Simulation summary

PBEsol with independent particles and HSE06's gap, at 532 nm gives Hg2B5O9Cl·H2O (P1) (gap: HSE06, wavelength: 532, thickness: 500) a n at 532 nm (for ħω < direct E_g) of 1.90 and a double refraction at 532 nm (if that is longer than the direct-gap wavelength) of 0.125.